triclinic NaTeAsO<sub>5</sub> (P-1) | MACE-MPA-0 (machine-learned potential) | cell volume (16 atoms) 244.3 Å³
Rh5Pd (P4/mmm) | MS-PBEl | unit cell volume (Z = 1) 82.99 Å³ | volume per atom 13.83 Å³
hexagonal SnNi<sub>3</sub>Ge<sub>2</sub> (P6/mmm) | PET-OMat-S (machine-learned potential) | unit-cell volume (6 atoms) 91.04 Å³ | volume per atom 15.17 Å³
rhombohedral Nb<sub>2</sub>CO (R-3m) | DFT (PBE) | unit cell volume (hexagonal axes, 12 atoms) 138.8 Å³ | volume per atom 11.57 Å³
rhombohedral FePb<sub>3</sub>SeTe<sub>3</sub> (R3m) | r²SCAN+rVV10 (remark: not the ground state) | volume of the unit cell (hexagonal axes, Z = 3) 709.0 Å³
rhombohedral Cs<sub>5</sub>CuSbAs (R3m) | PET-MAD-S 1.6 (machine-learned potential) | cell volume (hexagonal axes, Z = 3) 991.2 Å³ | volume per atom 41.30 Å³
tetragonal Pd<sub>2</sub>CuSn (P4/mmm) | DFT (PBEsol) | unit cell volume 60.32 Å³ | number of atoms in the cell 4
tetragonal IrPt (I4<sub>1</sub>/amd) | r2SCAN meta-GGA | volume of the unit cell 117.7 Å³ | number of formula units Z 4
cubic LiHgIn<sub>3</sub>Bi<sub>4</sub> (P-43m) | r²SCAN+rVV10 | unit-cell volume 308.1 Å³ | number of formula units Z 1
rhombohedral K<sub>4</sub>ZnBi<sub>2</sub> (R-3m) | r²SCAN+rVV10 | unit-cell volume (hexagonal axes) 917.1 Å³ | number of atoms in the cell 21
monoclinic Li<sub>2</sub>Er<sub>2</sub>B<sub>2</sub>TeO<sub>10</sub> (P2<sub>1</sub>/c) | r2SCAN meta-GGA | cell volume V (34 atoms) 377.4 Å³ | volume per atom 11.10 Å³
orthorhombic MnZn<sub>2</sub>P<sub>2</sub> (Fdd2) | r²SCAN+rVV10 | cell volume 722.8 Å³ | number of formula units Z 8 | volume per atom 18.07 Å³